DFT results

## SrTe3O8 (P4_2/m, No. 84), Vac_O, Wyck. 8k, x/a = 0.19, y/b = 0.59, z/c = 0.19
r2SCAN with HSE06 band edges results
remark: further charges may be stable
E_ZPL (electron capture, initial charge +2): 2.09 eV
Franck–Condon relaxation energy on electron trapping by the +2 charge state: 1.20 eV
average phonon energy for electron capture in charge state +2: 48 meV
lower-bound Huang-Rhys factor for capture of an electron by the defect with charge +2: 25.2
classical energy barrier to non-radiative electron capture by the defect in charge state +2: 0.17 eV
vertical emission energy for radiative electron capture by the +2 state: 0.89 eV

## Ca4NiO6 (R-3c, No. 167), H_i
r2SCAN with HSE06 band edges results
ZPL energy for hole capture by the 0 charge state: 1.76 eV
dFC (hole capture, initial charge state 0): 0.86 eV
mean energy of the phonons coupled to hole capture by a centre of charge 0: 55 meV
lower bound on the Huang–Rhys factor S for hole capture in charge state 0: 15.7
classical NMP hole-capture barrier (initial charge state 0): 0.24 eV
free-to-bound emission peak (radiative hole capture, initial q = 0): 0.90 eV

## matlockite-type strontium chloride fluoride, Vac_Sr
r2SCAN with HSE06 band edges results
E_ZPL (electron capture, initial charge 0): 5.50 eV
Franck–Condon relaxation energy on electron trapping by the 0 charge state: 3.04 eV
average phonon energy for electron capture in charge state 0: 51 meV
classical energy barrier to non-radiative electron capture by the defect in charge state 0: 0.50 eV
vertical emission energy for radiative electron capture by the 0 state: 2.46 eV
PL band width W(300 K) for electron capture by the 0 state: 1.07 eV

## sodium monophosphide (P2_12_12_1, No. 19), S_P, 4a (0.15, 0.18, 0.12)
r2SCAN with HSE06 band edges results
E_ZPL (electron capture, initial charge +1): 0.91 eV
Franck–Condon relaxation energy on electron trapping by the +1 charge state: 0.94 eV
average phonon energy for electron capture in charge state +1: 18 meV
lower-bound Huang-Rhys factor for capture of an electron by the defect with charge +1: 53.3
classical energy barrier to non-radiative electron capture by the defect in charge state +1: 0.00 eV

## calcium pyrovanadate (C2/m, No. 12), H_i
r2SCAN with HSE06 band edges results
ZPL energy for hole capture by the 0 charge state: 3.34 eV
dFC (hole capture, initial charge state 0): 0.91 eV
free-to-bound emission peak (radiative hole capture, initial q = 0): 2.43 eV
full width at half maximum of the emission band at 300 K for hole capture at charge 0: 0.71 eV

## ordered SiSe1.5S0.5 (Cm, No. 8), Vac_S
r2SCAN+rVV10 with HSE06 band edges results
ZPL energy for hole capture by the -1 charge state: 2.66 eV
dFC (hole capture, initial charge state -1): 0.51 eV
mean energy of the phonons coupled to hole capture by a centre of charge -1: 24 meV
lower bound on the Huang–Rhys factor S for hole capture in charge state -1: 21.3
classical NMP hole-capture barrier (initial charge state -1): 2.26 eV
free-to-bound emission peak (radiative hole capture, initial q = -1): 2.15 eV

## Tm3B5O12 (Pmna), F on O's site, site 4h at 0 0.24 0.93
r2SCAN with HSE06 band edges results
ZPL energy for hole capture by the -1 charge state: 5.47 eV
dFC (hole capture, initial charge state -1): 1.66 eV
mean energy of the phonons coupled to hole capture by a centre of charge -1: 92 meV
lower bound on the Huang–Rhys factor S for hole capture in charge state -1: 18.1
classical NMP hole-capture barrier (initial charge state -1): 2.19 eV
free-to-bound emission peak (radiative hole capture, initial q = -1): 3.81 eV

## Si2(CN2)N2 (Aea2), Zr on C's site
HSE06 hybrid DFT results
E_ZPL (electron capture, initial charge +1): 3.99 eV
Franck–Condon relaxation energy on electron trapping by the +1 charge state: 1.17 eV
vertical emission energy for radiative electron capture by the +1 state: 2.82 eV
PL band width W(300 K) for electron capture by the +1 state: 0.73 eV

## AgBi2InS5 (Cmc2_1, No. 36), In_Bi, 4a (0, 0.35, 0.28)
r2SCAN with HSE06 band edges results
remark: further charges may be stable
ZPL energy for hole capture by the -1 charge state: 1.04 eV
dFC (hole capture, initial charge state -1): 0.49 eV
mean energy of the phonons coupled to hole capture by a centre of charge -1: 19 meV
lower bound on the Huang–Rhys factor S for hole capture in charge state -1: 26.1
classical NMP hole-capture barrier (initial charge state -1): 0.16 eV
free-to-bound emission peak (radiative hole capture, initial q = -1): 0.55 eV

## BaSi(PO4)2 (C2/m, No. 12), N_O, Wyckoff 8j, x = 0.02, y = 0.25, z = 0.33
r2SCAN with HSE06 band edges results
remark: further charges may be stable
E_ZPL (electron capture, initial charge 0): 4.58 eV
Franck–Condon relaxation energy on electron trapping by the 0 charge state: 1.48 eV
average phonon energy for electron capture in charge state 0: 94 meV
lower-bound Huang-Rhys factor for capture of an electron by the defect with charge 0: 15.7
vertical emission energy for radiative electron capture by the 0 state: 3.10 eV

## Ti2Pd2AlSb (I-42d, No. 122), Vac_Sb
r2SCAN with HSE06 band edges results
ZPL energy for hole capture by the 0 charge state: 0.54 eV
dFC (hole capture, initial charge state 0): 0.06 eV
free-to-bound emission peak (radiative hole capture, initial q = 0): 0.48 eV
full width at half maximum of the emission band at 300 K for hole capture at charge 0: 0.13 eV

## aluminum orthotantalate (C2/m, No. 12), Co_Ta
r2SCAN with HSE06 band edges results
ZPL energy for hole capture by the -2 charge state: 2.93 eV
dFC (hole capture, initial charge state -2): 0.77 eV
mean energy of the phonons coupled to hole capture by a centre of charge -2: 76 meV
lower bound on the Huang–Rhys factor S for hole capture in charge state -2: 10.1
classical NMP hole-capture barrier (initial charge state -2): 1.52 eV
free-to-bound emission peak (radiative hole capture, initial q = -2): 2.16 eV